Formula & Symmetry & Theory & Remark & Result \\
\hline
Sr₃Mg₃CdLa & I4mm & r²SCAN & - & density of states within about 0.4 eV of the Fermi level 0.871 states/eV per atom; energy of mixing from Sr3Mg4La and Sr3Cd4La in the P4/mmm structure 4.311 meV/atom \\
SrNiO₃ & P6₃mc & HSE & - & lowest optical phonon at the zone centre (negative if imaginary) 83.60 cm⁻¹ \\
Mn₄FeAl₅ & P4/mmm & r²SCAN & metallic, and in good metals electrons carry most of the heat & bulk over shear modulus 1.43; longitudinal sound speed 6.37 km/s; transverse sound speed 3.83 km/s; mean sound speed 4.24 km/s; Debye temperature 528 K; minimum lattice thermal conductivity 1.4 W/(m K) \\
Sc3Pd2PtIn3 & P-62m & r²SCAN & - & shear modulus 32.0 GPa; Young's modulus 87.4 GPa; Poisson ratio 0.37; density 8.40 g/cm³; hydrostatic bulk modulus 105 GPa; universal anisotropy index 0.64 \\